DFT results

formula; symmetry; theory; ε2^inter(3 eV); ε2^inter(5 eV)
Sc5HfZn4; P4/mmm; r2SCAN meta-GGA; 11; 6.4